Calculated properties

r2SCAN meta-GGA predicts that Ba3Ga2 (C2/c) has a unit cell volume of 738.6 Å³ and a number of atoms in the cell of 20.
r2SCAN meta-GGA predicts that Mg3Ga2Se6 (R3, no. 146) has a unit cell volume (hexagonal axes) of 875.8 Å³, a number of atoms in the cell of 33 and a volume per atom of 26.54 Å³.